Simulation summary

| Formula | Space group | System | Functional | Result |
|---|---|---|---|---|
| imiterite (Ag2HgS2) | - | - | r²SCAN | magnetic moment 0.0 μB per atom |
| NaTaN2 | R-3m | -2.4% biaxial strain in the (11-20) plane, other dimensions held | HSE06@PBE | calculated band gap 2.2 eV |